DFT results

Crystal & Space group & System & Method & Energy relative to the unstrained structure [meV/atom] & Mean biaxial stress (tension positive) [GPa] \\
\hline
monoclinic InAgTe$_{2}$O$_{8}$ & C2/m & -1.5% biaxial strain in the (001) plane & PET-MAD-S 1.6 (machine-learned potential) & 1.782 & -1.132 \\
trigonal BiCaAsO$_{6}$ & P312 & -1% biaxial strain in the (11-20) plane & r2SCAN meta-GGA & 1.420 & -1.755 \\